First-principles data

DFT (r2SCAN) gives Sc2Pd2Au (P4/mbm, no. 127) a density of states at the Fermi energy including spin-orbit interaction of 0.65 per eV per atom. r2SCAN+rVV10 gives Rb3ThPu2Se6 (C2/m, no. 12) a density of states at the Fermi energy including spin-orbit interaction of 0.83 per eV per atom. DFT (r2SCAN) predicts that Li2V3WN6 (C2/m, no. 12) has a density of states at the Fermi energy including spin-orbit interaction of 0.23 per eV per atom and a cohesive energy with SOC of 5.51 eV/atom. DFT (r2SCAN) predicts that Ca2MgSn (Fm-3m, no. 225) has a density of states at the Fermi energy including spin-orbit interaction of 0.36 per eV per atom. r2SCAN+rVV10 predicts that La3CoBi (Pm, no. 6) has a density of states at the Fermi energy including spin-orbit interaction of 0.60 per eV per atom. DFT (r2SCAN) gives NiPd3Pt4 (C2/m, no. 12) a density of states at the Fermi energy including spin-orbit interaction of 1.26 per eV per atom. DFT (r2SCAN) predicts that Ag6Au5Zn (Immm, no. 71) has a density of states at the Fermi energy including spin-orbit interaction of 0.27 per eV per atom. DFT (r2SCAN) gives LaHg2Cd (Fm-3m, no. 225) a density of states at the Fermi energy including spin-orbit interaction of 0.45 per eV per atom. DFT (r2SCAN) gives Hf9InAl2 (P4/mmm, no. 123) a density of states at the Fermi energy including spin-orbit interaction of 0.82 per eV per atom. DFT (r2SCAN) predicts that Sc2Hf2Co3 (R-3m, no. 166) has a density of states at the Fermi energy including spin-orbit interaction of 0.46 per eV per atom and a cohesive energy with SOC of 5.04 eV/atom. DFT (r2SCAN) gives Ba2Pt6InSi (C2/m, no. 12) a density of states at the Fermi energy including spin-orbit interaction of 0.38 per eV per atom. DFT (r2SCAN) gives L12 Pt3Cu a density of states at the Fermi energy including spin-orbit interaction of 0.84 per eV per atom and a cohesive energy with SOC of 4.95 eV/atom. r2SCAN+rVV10 gives Ag2GeTe4 (I-42m, no. 121) a density of states at the Fermi energy including spin-orbit interaction of 0.60 per eV per atom. DFT (r2SCAN) gives Hf2Se (P63/mmc) a density of states at the Fermi energy including spin-orbit interaction of 0.35 per eV per atom. DFT (r2SCAN) gives Ta4W3 (I4/mmm, no. 139) a density of states at the Fermi energy including spin-orbit interaction of 0.84 per eV per atom and a cohesive energy with SOC of 7.62 eV/atom. DFT (r2SCAN) gives Ca2Cu2Sn (Immm) a density of states at the Fermi energy including spin-orbit interaction of 0.29 per eV per atom. DFT (r2SCAN) predicts that Au6GaBi (P4/mmm) has a density of states at the Fermi energy including spin-orbit interaction of 0.31 per eV per atom. DFT (r2SCAN) gives Cs4AgAu3 (Pmm2, no. 25) a density of states at the Fermi energy including spin-orbit interaction of 0.05 per eV per atom. DFT (r2SCAN) predicts that Ta2ZnGa2Al3 (P-4m2) has a density of states at the Fermi energy including spin-orbit interaction of 0.22 per eV per atom. DFT (r2SCAN) predicts that HfTi2InC (P4/mmm) has a density of states at the Fermi energy including spin-orbit interaction of 0.52 per eV per atom. DFT (r2SCAN) predicts that NiIr7 (Fm-3m) has a density of states at the Fermi energy including spin-orbit interaction of 0.78 per eV per atom and a cohesive energy with SOC of 6.16 eV/atom. DFT (r2SCAN) predicts that La2PtGe6 (C2/m, no. 12) has a density of states at the Fermi energy including spin-orbit interaction of 0.22 per eV per atom. DFT (r2SCAN) predicts that Au2RhIn (P4/mmm) has a density of states at the Fermi energy including spin-orbit interaction of 0.22 per eV per atom. DFT (r2SCAN) predicts that Ca2Pt4Zn3Ga (P-4m2, no. 115) has a density of states at the Fermi energy including spin-orbit interaction of 0.33 per eV per atom.